First-principles data

KGaCl$_4$ (space group Pnna, No. 52) / r²SCAN+rVV10 shifted to the HSE06 gap / refractive index along the a axis at 589 nm 1.68 / refractive index along the b axis at 589 nm 1.67 / n$_c$(589 nm) 1.67
C$_4$H$_{12}$N$_2$NiO$_6$S$_2$ (space group P2$_1$/c, No. 14) / r²SCAN+rVV10 / one-dimensional rms displacement of N atoms at 298 K 0.122 Å / one-dimensional rms displacement of H atoms at 298 K 0.190 Å / one-dimensional rms displacement of Ni atoms at 298 K 0.108 Å / one-dimensional rms displacement of C atoms at 298 K 0.127 Å / one-dimensional rms displacement of O atoms at 298 K 0.132 Å / one-dimensional rms displacement of S atoms at 298 K 0.105 Å
CuAu$_4$Zn$_7$ (space group P-1, No. 2) / r²SCAN / unscreened plasma frequency 6.53 eV / Fermi velocity v$_F$ (rms) 10.5 ×10⁵ m/s / electrical resistivity times electron MFP 12.9 ×10⁻¹⁶ Ω m² / plasma frequency along the direction where it is lowest 5.76 eV / maximum plasma frequency 7.11 eV / resistivity–mean free path product along the best axis 11.2 ×10⁻¹⁶ Ω m²
Ag$_4$ZnAl (space group Cmmm, No. 65) / r²SCAN / ρ × λ (worst axis) 12.0 ×10⁻¹⁶ Ω m²